{"compound": "CuAuSe4", "space_group": "P2/c", "method": "r2SCAN", "field gradient Vzz (Cu) [×10²¹ V/m²]": -0.99, "field gradient's asymmetry (Cu)": 0.63, "quadrupole coupling size (Cu) [MHz]": 5.26, "highest NQR line (Cu) [MHz]": 2.80}
{"compound": "CsZn2MnI8", "space_group": "R-3", "method": "r2SCAN+U+rVV10", "field gradient Vzz (Cs) [×10²¹ V/m²]": 1.70, "field gradient's asymmetry (Cs)": 0.00, "quadrupole coupling size (Cs) [MHz]": 0.141, "highest NQR line (Cs) [MHz]": 0.030, "field gradient Vzz (Zn) [×10²¹ V/m²]": -1.38, "field gradient's asymmetry (Zn)": 0.00}